cerium cobalt phosphide (CeCo3P2) (space group Pmm2) / r2SCAN (remark: the magnetic order is undecided) / magnetic moment: 1.54 μB per formula unit
intermetallic Sm4Re3Al5 (space group P21) / r2SCAN (remark: 4f moments left out) / magnetic moment: 0.00 μB per formula unit
chalcopyrite CdSiAs2 (space group I-42d) / r2SCAN+D4 / magnetic moment: 0.00 μB per formula unit
K6Sc7Zr14O14N14 (space group R3) / r2SCAN / magnetic moment: 0.00 μB per formula unit
Hf4Ta4Mn7Ru (space group P-43m) / r2SCAN (remark: another spin order may be lower) / magnetic moment: 1.52 μB per formula unit
Sr2NiTeO6 (space group I4/m) / LDA+U (remark: not the ground state) / magnetic moment: 2.0 μB per formula unit
intermetallic MoNi5 (space group C2/m) / r2SCAN / magnetic moment: 0.00 μB per formula unit
Sn2TeI2 (space group R-3m) / HSE06+D3 / magnetic moment: 0.00 μB per formula unit
Li6CuB4O10 (space group P-1) / r2SCAN / magnetic moment: 1.00 μB per formula unit
V3Mn2Si3 (space group P63/mcm) / r2SCAN / magnetic moment: 0.00 μB per formula unit
RbPd3O6 (space group Cm) / HSE06+D3 / magnetic moment: 0.00 μB per formula unit
indium tungsten oxide (In6WO12) (space group R-3) / HSE06 / magnetic moment: 0.00 μB per formula unit
BaYZnFeO5 (space group P4mm) / HSE06 / magnetic moment: 0.00 μB per formula unit
intermetallic YCrPt6 (space group P4/mmm) / HSE12s (remark: other calculations of this phase find no net moment) / magnetic moment: 2.04 μB per formula unit
YPdAgGe2 (space group I-4m2) / r2SCAN / magnetic moment: 0.00 μB per formula unit
Cd2Mn3O8 (space group C2/m) / PBEsol / magnetic moment: 9.00 μB per formula unit
intermetallic Pt2CoAl2 (space group I4/mmm) / optB86b-vdW (remark: other calculations of this phase find no net moment) / magnetic moment: 1.67 μB per formula unit
Ag2Se (space group Cmc21) / r2SCAN+rVV10 / magnetic moment: 0.00 μB per formula unit
Mg3Zr9C2N10 (space group P31m) / r2SCAN / magnetic moment: 0.00 μB per formula unit
Ge4SiTe6 (space group Cc) / r2SCAN+rVV10 / magnetic moment: 0.00 μB per formula unit
NaSbS2 (space group C2/m) / r2SCAN / magnetic moment: 0.00 μB per formula unit
intermetallic Ni3In (space group P63/mmc) / r2SCAN (remark: other calculations of this phase find no net moment) / magnetic moment: 0.88 μB per formula unit
strontium lanthanum vanadium oxide (Sr2LaV2O7) (space group I4/mmm) / r2SCAN / magnetic moment: 0.00 μB per formula unit
yttrium zirconium iridium oxide (YZrIrO6) (space group P-31c) / r2SCAN / magnetic moment: 0.00 μB per formula unit